Simulation summary

r2SCAN+rVV10 gives monoclinic Rb3PuBr6 (rubidium plutonium bromide) (#14) a modulus of the Pu atomic spin moment with SO coupling of 4.63 μ_B and a total spin magnetic moment with spin-orbit coupling of 4.85 μB per formula unit.
r2SCAN+U predicts that FeP2O7 (P21) has a Fe 3d orbital occupancy per atom of 5.6, a band center ε_3d − E_VBM of occupied Fe states of -5.49 eV, a P 3p orbital occupancy per atom of 1.0, a band center ε_3p − E_VBM of occupied P states of -5.10 eV, an O 2p orbital occupancy per atom of 5.0 and a band center ε_2p − E_VBM of occupied O states of -2.81 eV.
r2SCAN gives a (001)-oriented surface of tetragonal AlIn2AuPd2Ti3Li2 (#119) (remark: may be polar) a surface formation energy of 1.56 J/m2.
r2SCAN+rVV10 predicts that a film of NaBr(100) [Fm-3m] on 6H SiC(10-10) has a smallest cross-interface atomic separation of 2.35 Å and an interface dipole of -0.999 eV.
r2SCAN predicts that Ti4W2Al3C3 (C2/c) has a shear modulus of elasticity of 131 GPa, a modulus of elasticity of 316 GPa, a Poisson's ratio (μ) of 0.21, a crystal density of 6.98 g/cm3, a bulk modulus (K) of 180 GPa and a universal anisotropy index A^U of 0.03.
r2SCAN gives SrAgF5 (C2/c) a conduction-band density-of-states effective mass of 6.6 m_0, a CB effective density of states at room temperature of 4.3e+20 cm^-3, an energy offset of the next same-spin conduction band of 0.00 eV, an effective hole mass of 1.9 m_0, a hole density-of-states effective mass of 5.0 m_0 and an effective density of states at the valence band edge at room temperature of 2.8e+20 cm^-3.
PET-OMAD-S (machine-learned potential) predicts that Pb2CdSnSe4 (P2/m) has a ΔH_f of -0.49 eV atom⁻¹.
r2SCAN+U predicts that monoclinic UK2I2Br4 (#12) has a ΔE to next VB (same spin) of 0.00 eV.
HSE06 gives hexagonal intermetallic Nb2IrAl3 (#194) a calculated E_gap of 0.00 eV.
r2SCAN+U+rVV10 predicts that monoclinic CsCoO2 (cesium cobalt oxide) (#14) has an average volume per atom of 18.8 Å3/atom.
r2SCAN+U gives monoclinic Mn5VO8 (manganese vanadium oxide) (#12) a ΔG_OH* of 0.28 eV.
r2SCAN+rVV10 predicts that monoclinic Ba3NBr3 (#12) has an energy above hull (E_hull) of 7 meV atom⁻¹, a cohesive energy E_c of 4.22 eV atom⁻¹ and a crystal density of 4.51 g/cm3.
r2SCAN+rVV10 shifted to the HSE06 gap gives monoclinic K3AcNp2Se6 (potassium actinium neptunium selenide) (#12) a 589 nm refractive index for polarization 32° off the c-axis of 2.30, a refractive index along the b axis at 589 nm of 2.71 and a n (λ = 589 nm, E at 48° to a) of 2.99.
r2SCAN+rVV10 gives monoclinic Ba2PdP2 (barium palladium phosphide) (#12) a mean imaginary part of the interband dielectric function from 800 to 2500 nm of 11.
r2SCAN gives tetragonal intermetallic Hf2TaFe3 (#123) a Ta quadrupolar coupling constant C_Q (absolute value) of 347 MHz and a highest nuclear quadrupole resonance frequency of tantalum of 74.2 MHz.
PBEsol predicts that Gd substituting for Y in Y2TaPt9 (P4/mmm) (1 in 4) has a D(E) averaged from about 0.4 eV below to about 0.4 eV above E_F of 0.368 states/eV per atom, a spin polarization near the Fermi level of -0.33 %, a total magnetization of the cell of 7.004 μ_B and a maximum spin magnetic moment on a single atom of 6.909 μ_B.